First-principles data

| compound | symmetry | theory | result |
|---|---|---|---|
| orthorhombic BaGa$_5$Ir$_2$ | Immm, No. 71 | r2SCAN | energy above hull 0.0 meV/atom; cohesive energy 4.37 eV/atom; states at Fermi level 0.37 per eV per atom; unenhanced Sommerfeld coefficient 7.04 mJ/(mol K²); density 8.78 g/cm³; formation energy with spin-orbit coupling -0.554 eV/atom |
| monoclinic BaSb$_2$ | P2$_1$/m, No. 11 | r2SCAN+rVV10 | energy above hull 0.0 meV/atom; cohesive energy 3.51 eV/atom; states at Fermi level 0.08 per eV per atom; unenhanced Sommerfeld coefficient 0.57 mJ/(mol K²); density 5.97 g/cm³; formation energy with spin-orbit coupling -0.907 eV/atom |
| monoclinic Ag$_2$BiCa$_2$Sb | Pm, No. 6 | r2SCAN+rVV10 | energy above hull 51 meV/atom; cohesive energy 3.36 eV/atom; states at Fermi level 0.003 per eV per atom; unenhanced Sommerfeld coefficient 0.048 mJ/(mol K²); density 6.56 g/cm³; formation energy with spin-orbit coupling -0.664 eV/atom |
| orthorhombic CoSc$_2$Zn | Cmcm, No. 63 | r2SCAN | energy above hull 35 meV/atom; cohesive energy 3.91 eV/atom; states at Fermi level 0.49 per eV per atom; unenhanced Sommerfeld coefficient 4.60 mJ/(mol K²); density 5.18 g/cm³ |
| orthorhombic Ca$_3$Ge$_7$Ni$_2$ | Cmmm, No. 65 | r2SCAN | energy above hull 71 meV/atom; cohesive energy 4.01 eV/atom; states at Fermi level 0.45 per eV per atom; unenhanced Sommerfeld coefficient 12.8 mJ/(mol K²); density 5.48 g/cm³ |
| hexagonal Pb$_2$TcTh$_6$ | P-62m, No. 189 | r2SCAN | energy above hull 16 meV/atom; cohesive energy 5.59 eV/atom; states at Fermi level 0.94 per eV per atom; unenhanced Sommerfeld coefficient 20.07 mJ/(mol K²); density 11.79 g/cm³; formation energy with spin-orbit coupling -0.332 eV/atom |
| Nd5Ge3C | P63/mcm | r2SCAN | energy above hull 86 meV/atom; states at Fermi level 0.93 per eV per atom; unenhanced Sommerfeld coefficient 19.80 mJ/(mol K²); density 6.88 g/cm³ |
| orthorhombic ordered Hf$_{0.5}$Zr$_{0.5}$AsS | Imm2, No. 44 | r2SCAN | energy above hull 3 meV/atom; cohesive energy 5.33 eV/atom; states at Fermi level 0.18 per eV per atom; unenhanced Sommerfeld coefficient 1.29 mJ/(mol K²); density 7.00 g/cm³; formation energy with spin-orbit coupling -1.377 eV/atom |